{"compound": "Zr3Sn", "space_group": "Pm-3m", "method": "WC", "theoretical electronic band gap [eV]": 0.0, "lab value": "Zr3Sn (A15, Pm-3n): band gap = 0 eV (a metal, no gap)"}
{"compound": "TaNb2Mo3", "space_group": "P2/m", "method": "SevenNet-l3i5 (machine-learned potential)", "volume per atom [Å3/atom]": 17}
{"compound": "TiIn2AlO6", "space_group": "R3", "method": "AM05", "remark": "doubtful: it includes the strain energy of another functional's geometry", "formation energy per atom [eV/atom]": -2.2}
{"compound": "MgNi2Sb(111)", "space_group": "Fm-3m", "system": "Mg-terminated, with Ni beneath and, on the other side, Ni-terminated, with Sb beneath", "method": "r²SCAN", "average surface energy [J m⁻²]": 1.11, "mean tensile surface stress averaged over in-plane directions [N/m]": 2.2}
{"compound": "B1 magnesia", "system": "defect pair of scandium incorporated on the magnesium sublattice and gallium incorporated on the magnesium sublattice", "method": "r²SCAN", "minimum energy found with respect to the nearest pair for charge +2 and defect–defect distance 4.21 Å [eV]": -0.10}
{"compound": "SrMgZn", "space_group": "P4/nmm", "method": "MACE-MPA-0 (machine-learned potential)", "Voigt–Reuss–Hill shear modulus [GPa]": 13.71, "polycrystalline Young's modulus (Hill) [GPa]": 35.09, "elastic stiffness c11 [GPa]": 36.69, "elastic stiffness c12 [GPa]": 23.03, "elastic stiffness c13 [GPa]": 21.17, "elastic stiffness c33 [GPa]": 34.82}
{"compound": "Cs2YNpS4", "space_group": "P2/m", "method": "HSE06", "theoretical electronic band gap [eV]": 1.8}
{"compound": "Li3GdI2Br4", "space_group": "C2", "method": "r2SCAN+rVV10", "shortest Li–Br bond length [Å]": 2.66, "shortest Gd–Br bond length [Å]": 2.84, "shortest Li–I bond length [Å]": 2.94}